DFT results

neodymium metaphosphate (space group C222₁)
functional: r2SCAN
remark: 4f levels left out
computed least direct gap: 6.31 eV

AgSeO₄ (space group Pnma)
functional: HSE06
computed band gap: 2.03 eV

Sc₂MgCo₅B₂ (space group P4/mbm)
functional: r2SCAN
quadrupole coupling size (Mg): 0.933 MHz
highest NQR line (Mg): 0.274 MHz
field gradient Vzz (B): 0.26 ×10²¹ V/m²
field gradient's asymmetry (B): 0.16
quadrupole coupling size (B): 0.251 MHz
highest NQR line (B): 0.126 MHz

Hf₄MnCo₃ (space group Pmmm)
functional: r2SCAN
formation energy: -0.31 eV/atom

calcium ferrite-type strontium scandate, Oᵢ
functional: HSE06
remark: further charges may be stable
transition level above valence band (0/-2): 2.91 eV
transition level below conduction band (0/-2): 2.25 eV

bixbyite diindium trioxide (space group Ia3̄)
functional: r2SCAN
field gradient Vzz (O): -2.38 ×10²¹ V/m²
field gradient's asymmetry (O): 0.32
quadrupole coupling size (O): 1.47 MHz
highest NQR line (O): 0.433 MHz

BiSbTe₂S (space group R3m), at 300 K
functional: r²SCAN+rVV10
median speed (heat carriers along the best direction): 1.2 km/s
median lifetime (heat carriers along the best direction): 12 ps

ZrRuTe (space group F-43m)
functional: PBEsol
lowest optical phonon at the zone centre (negative if imaginary): 186.0 cm⁻¹
birefringence (extraordinary less ordinary index): 0.000

ScVF₆ (space group Fm3̄m)
functional: r²SCAN+U shifted to the HSE06 gap
refractive index at long wavelengths: 1.46
electronic permittivity: 2.13
refractive index at 589 nm: 1.47
Abbe number: 53
onset of direct absorption at 1 per μm: 3.74 eV
computed onset above band gap: 0.18 eV

Sc₃FePd₂ (space group P4/mmm)
functional: r2SCAN
mean Bader charge (Sc): 1.50 e
mean Bader charge (Fe): -1.40 e
mean Bader charge (Pd): -1.55 e

rock salt scandium monoselenide (space group Fm3̄m), -0.75% biaxial strain in the (110) plane
functional: LDA
lowest optical phonon at the zone centre (negative if imaginary): 258.7 cm⁻¹

Ru₂IrO₇ (space group C2/c)
functional: r²SCAN+rVV10
magnetic moment: 0.00 μB/atom

glassy W-Al-Zr (21 at.% Al and 21 at.% Zr, balance W)
functional: r2SCAN
remark: a learned potential made the glass
Kubo-Greenwood resistivity at 300 K: 172 μΩ cm

Gd₂Mo₄O₁₅ (space group P1̄)
functional: r2SCAN
bulk modulus: 63 GPa

MgBiSbF₈ (space group Cm)
functional: r²SCAN+D4+SOC
remark: doubtful
hole mass (harmonic mean over directions): 2.289 m_e

tantalum aluminum zirconium oxide glass (Al/(Ta+Al+Zr) = 0.31, Zr/(Ta+Al+Zr) = 0.18)
functional: r²SCAN+rVV10
remark: a learned potential made the glass
density: 6.26 g/cm³